DFT results

Q: What does HSE06 give for Zn_Al-Ti_Al in corundum (Al2O3)?
A: The total magnetic moment in charge state +2 is 2 μ_B, the total magnetic moment in charge state +1 is 1 μ_B, the total magnetic moment in charge state 0 is 0 μ_B, the total magnetic moment in charge state -1 is 1 μ_B and the total magnetic moment in charge state -2 is 2 μ_B.